Simulation summary

formula	symmetry	case	method	calculated smallest direct gap [eV]
SrGeP2O8	C2/m	-1% uniaxial strain along [010]	RS-DDH	8.497
ZnInAsSe	R3m	+0.5% biaxial strain in the (0001) plane	PBEsol+D3	0.303